First-principles data

With DFT (PBEsol), we obtain for SnHfSiGeO8 (space group I-4m2, #119) a volume of the conventional unit cell (24 atoms) of 267.5 Å³.